We ran r2SCAN+rVV10 on Cl<sub>3</sub>Lu<sub>2</sub>N in C2/m, no. 12 and found that its cell volume V is 505.7 Å³, its number of formula units Z is 4 and its volume per atom is 21.07 Å³.
We ran r2SCAN meta-GGA on CuSe<sub>4</sub>Zr<sub>2</sub> in Fd-3m, no. 227 and found that its cell volume is 1296 Å³ and its number of formula units Z is 8.
When Ga<sub>6</sub>In<sub>9</sub>K<sub>2</sub>O<sub>24</sub>Tl in C2/m, no. 12 is calculated with r2SCAN meta-GGA, the conventional cell volume is 1047 Å³ and the number of atoms in the cell is 84.
When AsCa<sub>3</sub>Na<sub>3</sub>Sb<sub>2</sub> in P-62m, no. 189 is calculated with MS1, the unit-cell volume is 251.6 Å³, the number of formula units Z is 1 and the volume per atom is 27.96 Å³.